{"compound": "LaAg₂", "space_group": "Imma, orthorhombic", "method": "r²SCAN", "E_f [eV atom⁻¹]": -0.30}